Computed values

[r2SCAN + SOC] TiNi14Sb (space group P4/mmm): μ₀M_spin = 0.43 T
[r2SCAN meta-GGA] In4Sn3O12 (space group P1): highest longitudinal piezoelectric constant e = 0.45 C/m², maximum longitudinal piezoelectric strain coefficient = 3.6 pC/N, maximum shear piezoelectric coefficient d = 6.5 pC/N, absolute hydrostatic piezoelectric constant d_h = 0.8 pC/N, maximum longitudinal piezoelectric voltage coefficient = 23.1 mV m/N, max. coupling kt² = 0.5 %